r2SCAN run on Zn2MnS3 (Cc) finished: electron DOS mass mde = 0.74 m₀, conduction band effective density of states Nc at 300 K = 1.6e+19 per cm³, CB1–CB2 separation within the CBM spin channel = 0.06 eV, hole effective mass = 1.8 m₀, density of states effective mass of holes = 3.2 m₀, valence band effective density of states Nv at 300 K = 1.4e+20 per cm³
r2SCAN+rVV10 run on GdErCl6 (C2) finished: electron DOS mass mde = 31 m₀, conduction band effective density of states Nc at 300 K = 4.2e+21 per cm³, CB1–CB2 separation within the CBM spin channel = 0.04 eV, energy distance to the bottom of the conduction band of opposite spin = 0.78 eV, hole effective mass = 1.8 m₀, in-plane hole effective mass = 4.1 m₀
r2SCAN run on CsRb2NpF6 (C2/m) finished: electron DOS mass mde = 0.34 m₀, conduction band effective density of states Nc at 300 K = 5.1e+18 per cm³, CB1–CB2 separation within the CBM spin channel = 0.86 eV, energy distance to the bottom of the conduction band of opposite spin = 0.09 eV, density of states effective mass of holes = 23 m₀, valence band effective density of states Nv at 300 K = 2.9e+21 per cm³
r2SCAN run on Li2SrSiS4 (I-42m) finished: electron DOS mass mde = 0.45 m₀, conduction band effective density of states Nc at 300 K = 7.7e+18 per cm³, energy offset of the second conduction band from the first = 1.41 eV, hole effective mass = 0.90 m₀, density of states effective mass of holes = 0.87 m₀, valence band effective density of states Nv at 300 K = 2e+19 per cm³
r2SCAN+rVV10 run on Fr3Cu3Sb2 (R-3m) finished: electron DOS mass mde = 0.73 m₀, conduction band effective density of states Nc at 300 K = 1.6e+19 per cm³, energy offset of the second conduction band from the first = 0.63 eV, hole effective mass = 0.92 m₀, density of states effective mass of holes = 3.3 m₀, valence band effective density of states Nv at 300 K = 1.5e+20 per cm³
r2SCAN+rVV10 run on C12H12Br2CdN4O6 (Fdd2) finished: electron DOS mass mde = 10 m₀, conduction band effective density of states Nc at 300 K = 8.1e+20 per cm³, energy offset of the second conduction band from the first = 0.00 eV, hole effective mass = 1.4 m₀, density of states effective mass of holes = 3.8 m₀, valence band effective density of states Nv at 300 K = 1.8e+20 per cm³
r2SCAN+rVV10 run on C10H7F3N2O2 (P21) finished: electron DOS mass mde = 16 m₀, conduction band effective density of states Nc at 300 K = 1.6e+21 per cm³, energy offset of the second conduction band from the first = 0.00 eV, hole effective mass = 4.8 m₀, density of states effective mass of holes = 5.5 m₀, valence band effective density of states Nv at 300 K = 3.2e+20 per cm³
r2SCAN+rVV10 run on C16H11N3O2 (P-1) finished: electron DOS mass mde = 7.0 m₀, conduction band effective density of states Nc at 300 K = 4.7e+20 per cm³, energy offset of the second conduction band from the first = 0.25 eV, hole effective mass = 14 m₀, density of states effective mass of holes = 7.6 m₀, valence band effective density of states Nv at 300 K = 5.2e+20 per cm³
r2SCAN+rVV10 run on C22H28Cl6O9 (R3m) finished: electron DOS mass mde = 14 m₀, conduction band effective density of states Nc at 300 K = 1.3e+21 per cm³, energy offset of the second conduction band from the first = 0.22 eV, hole effective mass = 14 m₀, density of states effective mass of holes = 16 m₀, valence band effective density of states Nv at 300 K = 1.6e+21 per cm³
r2SCAN run on Li2NdErSe4 (P2/m) finished: electron DOS mass mde = 0.78 m₀, conduction band effective density of states Nc at 300 K = 1.7e+19 per cm³, energy offset of the second conduction band from the first = 0.06 eV, hole effective mass = 0.77 m₀, density of states effective mass of holes = 1.9 m₀, valence band effective density of states Nv at 300 K = 6.7e+19 per cm³
r2SCAN+rVV10 run on TlScP2S6 (Fdd2) finished: electron DOS mass mde = 8.4 m₀, conduction band effective density of states Nc at 300 K = 6.1e+20 per cm³, energy offset of the second conduction band from the first = 0.00 eV, hole effective mass = 2.3 m₀, density of states effective mass of holes = 4.5 m₀, valence band effective density of states Nv at 300 K = 2.4e+20 per cm³
r2SCAN+rVV10 run on K2OsBr4Cl2 (C2/m) finished: electron DOS mass mde = 9.6 m₀, conduction band effective density of states Nc at 300 K = 7.4e+20 per cm³, CB1–CB2 separation within the CBM spin channel = 0.00 eV, hole effective mass = 2.1 m₀, density of states effective mass of holes = 3.4 m₀, valence band effective density of states Nv at 300 K = 1.5e+20 per cm³
r2SCAN+rVV10 run on BaNiScSe3 (P-1) finished: electron DOS mass mde = 4.2 m₀, conduction band effective density of states Nc at 300 K = 2.2e+20 per cm³, CB1–CB2 separation within the CBM spin channel = 0.01 eV, hole effective mass = 1.2 m₀, density of states effective mass of holes = 2.2 m₀, valence band effective density of states Nv at 300 K = 8.4e+19 per cm³
r2SCAN+U+rVV10 run on K4VBr6 (R-3c) finished: electron DOS mass mde = 12 m₀, conduction band effective density of states Nc at 300 K = 9.9e+20 per cm³, CB1–CB2 separation within the CBM spin channel = 0.00 eV, density of states effective mass of holes = 25 m₀, valence band effective density of states Nv at 300 K = 3.2e+21 per cm³, energy separation to the next valence band of the same spin = 0.00 eV
r2SCAN run on YAgSe2 (Cm) finished: electron DOS mass mde = 0.25 m₀, conduction band effective density of states Nc at 300 K = 3.2e+18 per cm³, energy offset of the second conduction band from the first = 0.41 eV, hole effective mass = 0.49 m₀, density of states effective mass of holes = 1.2 m₀, valence band effective density of states Nv at 300 K = 3.4e+19 per cm³
r2SCAN+U run on Fe2TiO4 (P21) finished: electron DOS mass mde = 14 m₀, conduction band effective density of states Nc at 300 K = 1.4e+21 per cm³, CB1–CB2 separation within the CBM spin channel = 0.00 eV, density of states effective mass of holes = 29 m₀, valence band effective density of states Nv at 300 K = 4e+21 per cm³, energy separation to the next valence band of the same spin = 0.00 eV
r2SCAN run on AgNp4O12 (P-1) finished: electron DOS mass mde = 3.0 m₀, conduction band effective density of states Nc at 300 K = 1.3e+20 per cm³, CB1–CB2 separation within the CBM spin channel = 0.03 eV, energy distance to the bottom of the conduction band of opposite spin = 0.04 eV, hole effective mass = 18 m₀, density of states effective mass of holes = 9.5 m₀
r2SCAN run on TiGe2O6 (C2/c) finished: electron DOS mass mde = 4.0 m₀, conduction band effective density of states Nc at 300 K = 2e+20 per cm³, energy offset of the second conduction band from the first = 0.03 eV, hole effective mass = 3.2 m₀, density of states effective mass of holes = 4.3 m₀, valence band effective density of states Nv at 300 K = 2.2e+20 per cm³
r2SCAN+rVV10 run on KCaAsS4 (P21/m) finished: electron DOS mass mde = 1.0 m₀, conduction band effective density of states Nc at 300 K = 2.7e+19 per cm³, energy offset of the second conduction band from the first = 0.14 eV, hole effective mass = 1.4 m₀, density of states effective mass of holes = 2.1 m₀, valence band effective density of states Nv at 300 K = 7.7e+19 per cm³
r2SCAN run on TlIrTeO6 (Imma) finished: electron DOS mass mde = 1.2 m₀, conduction band effective density of states Nc at 300 K = 3.4e+19 per cm³, CB1–CB2 separation within the CBM spin channel = 0.13 eV, hole effective mass = 2.3 m₀, density of states effective mass of holes = 3.6 m₀, valence band effective density of states Nv at 300 K = 1.7e+20 per cm³
r2SCAN+U run on NaTi4O8 (P-1) finished: electron DOS mass mde = 8.7 m₀, conduction band effective density of states Nc at 300 K = 6.4e+20 per cm³, CB1–CB2 separation within the CBM spin channel = 0.00 eV, energy distance to the bottom of the conduction band of opposite spin = 0.05 eV, hole effective mass = 7.2 m₀, density of states effective mass of holes = 5.9 m₀
r2SCAN run on CaSb10O10S6 (C2/c) finished: electron DOS mass mde = 6.9 m₀, conduction band effective density of states Nc at 300 K = 4.5e+20 per cm³, energy offset of the second conduction band from the first = 0.00 eV, hole effective mass = 2.9 m₀, density of states effective mass of holes = 4.5 m₀, valence band effective density of states Nv at 300 K = 2.4e+20 per cm³
r2SCAN run on AgPb(CO3)2 (C2/c) finished: electron DOS mass mde = 6.1 m₀, conduction band effective density of states Nc at 300 K = 3.8e+20 per cm³, CB1–CB2 separation within the CBM spin channel = 0.00 eV, hole effective mass = 2.1 m₀, density of states effective mass of holes = 7.1 m₀, valence band effective density of states Nv at 300 K = 4.8e+20 per cm³
r2SCAN+U run on Co2MnPaO6 (P1) finished: electron DOS mass mde = 5.3 m₀, conduction band effective density of states Nc at 300 K = 3.1e+20 per cm³, CB1–CB2 separation within the CBM spin channel = 0.99 eV, energy distance to the bottom of the conduction band of opposite spin = 1.06 eV, hole effective mass = 2.0 m₀, density of states effective mass of holes = 1.3 m₀
r2SCAN+rVV10 run on CoAl2Se4 (R-3m) finished: electron DOS mass mde = 4.6 m₀, conduction band effective density of states Nc at 300 K = 2.4e+20 per cm³, CB1–CB2 separation within the CBM spin channel = 0.04 eV, hole effective mass = 1.2 m₀, density of states effective mass of holes = 2.0 m₀, valence band effective density of states Nv at 300 K = 7.1e+19 per cm³
r2SCAN run on PbHgF4 (I4/mcm) finished: electron DOS mass mde = 0.58 m₀, conduction band effective density of states Nc at 300 K = 1.1e+19 per cm³, energy offset of the second conduction band from the first = 2.09 eV, hole effective mass = 3.6 m₀, density of states effective mass of holes = 7.2 m₀, valence band effective density of states Nv at 300 K = 4.9e+20 per cm³
r2SCAN+rVV10 run on Hg(IO3)2 (P21) finished: electron DOS mass mde = 2.8 m₀, conduction band effective density of states Nc at 300 K = 1.2e+20 per cm³, energy offset of the second conduction band from the first = 0.34 eV, hole effective mass = 2.3 m₀, density of states effective mass of holes = 2.4 m₀, valence band effective density of states Nv at 300 K = 9.4e+19 per cm³
r2SCAN run on NaVP2S6 (Fdd2) finished: electron DOS mass mde = 8.7 m₀, conduction band effective density of states Nc at 300 K = 6.4e+20 per cm³, CB1–CB2 separation within the CBM spin channel = 0.00 eV, energy distance to the bottom of the conduction band of opposite spin = 0.99 eV, hole effective mass = 9.3 m₀, density of states effective mass of holes = 6.8 m₀
r2SCAN run on Rb5OsO6 (C2/m) finished: electron DOS mass mde = 3.1 m₀, conduction band effective density of states Nc at 300 K = 1.4e+20 per cm³, CB1–CB2 separation within the CBM spin channel = 0.06 eV, energy distance to the bottom of the conduction band of opposite spin = 0.21 eV, hole effective mass = 10 m₀, density of states effective mass of holes = 11 m₀
r2SCAN run on Ca6CrN5 (P63/mcm) finished: electron DOS mass mde = 6.2 m₀, conduction band effective density of states Nc at 300 K = 3.9e+20 per cm³, CB1–CB2 separation within the CBM spin channel = 0.00 eV, hole effective mass = 32 m₀, density of states effective mass of holes = 12 m₀, valence band effective density of states Nv at 300 K = 1e+21 per cm³
r2SCAN+rVV10 run on Li6ZnI8 (Fm-3m) finished: electron DOS mass mde = 0.39 m₀, conduction band effective density of states Nc at 300 K = 6e+18 per cm³, energy offset of the second conduction band from the first = 2.42 eV, hole effective mass = 1.1 m₀, density of states effective mass of holes = 7.3 m₀, valence band effective density of states Nv at 300 K = 5e+20 per cm³
r2SCAN+rVV10 run on KAlP2S6 (Fdd2) finished: electron DOS mass mde = 0.82 m₀, conduction band effective density of states Nc at 300 K = 1.8e+19 per cm³, energy offset of the second conduction band from the first = 0.66 eV, hole effective mass = 2.9 m₀, density of states effective mass of holes = 6.9 m₀, valence band effective density of states Nv at 300 K = 4.6e+20 per cm³